| compound | space group | functional | result |
|---|---|---|---|
| Bi2(SO4)3 (bismuth(III) sulfate) | R-3c | DFT (r2SCAN) | hole effective mass mh* in the (001) plane 1.4 m₀; c-axis hole effective mass 2.1 m₀ |
| HgCdCl2 | R-3m | r2SCAN+rVV10 | hole effective mass mh* in the (001) plane 0.56 m₀ |
| NH4Sc(NH3)F4 | C2 | r2SCAN+rVV10 | hole effective mass along a 1.5 m₀; hole mass along the b-axis 7.1 m₀ |
| RbWSbO6 | Ima2 | DFT (r2SCAN) | hole effective mass along a 3.0 m₀; hole mass along the b-axis 3.1 m₀; c-axis hole effective mass 6.0 m₀ |